compound, symmetry, functional, result
monoclinic Li₄HfPtO₆ (lithium hafnium platinum oxide), "C2, #5", hybrid DFT (HSE06), volume of the conventional unit cell (24 atoms) 228.5 Å³; volume per atom 9.521 Å³
tetragonal CrNi₂Ir intermetallic, "I4̄m2, #119", DFT (r2SCAN), unit cell volume (Z = 2) 95.52 Å³
hexagonal MoHfCN, "P6̄, #174", BEEF-vdW, volume of the unit cell 145.1 Å³; number of atoms in the cell 12
rhombohedral NaZrS₂ (sodium zirconium sulfide), "R3̄m, #166", DFT (r2SCAN), conventional cell volume (hexagonal axes) 237.7 Å³; number of formula units Z 3
MgZnO2, C2/m, PET-MAD-S 1.6 (machine-learned potential), volume of the conventional unit cell (16 atoms) 152.4 Å³; volume per atom 9.524 Å³
rhombohedral WSiC₂, "R3m, #160", PET-MAD-S 1.6 (machine-learned potential), "conventional cell volume (hexagonal axes, Z = 3) 136.8 Å³; volume per atom 11.40 Å³"
tetragonal Ni₂Pt₂Co₂CuMn, "P4/mmm, #123", DFT (r2SCAN), conventional cell volume (Z = 2) 200.1 Å³
orthorhombic MoPt₃ intermetallic, "Pmmm, #47", SG4, volume of the conventional unit cell 59.56 Å³; number of formula units Z 1
cubic SrRb₂XeO₆, "Fm3̄m, #225", DFT (r2SCAN), conventional cell volume 640.4 Å³; number of formula units Z 4; volume per atom 16.01 Å³
orthorhombic V₃B (vanadium boride), "Cmcm, #63", DFT (r2SCAN), cell volume 178.6 Å³; number of atoms in the cell 16
orthorhombic Ca₂Sn intermetallic, "Pnma, #62", DFT (r2SCAN), unit cell volume 382.8 Å³; number of formula units Z 4
Cs2SiSe3, C2/m, r2SCAN+rVV10, cell volume 870.0 Å³; number of atoms in the cell 24